Computed values

compound, symmetry, case, functional, mean isomer shift against Ru metal [mm/s]
GaRu3Ta2, #65, Mössbauer hyperfine parameters of 99Ru, r²SCAN, -0.24
MnFeRu2, Imm2, 99Ru Mössbauer spectrum, r²SCAN, -0.01
NiRu3Rh2, P-1, 99Ru Mössbauer spectrum, r²SCAN, -0.02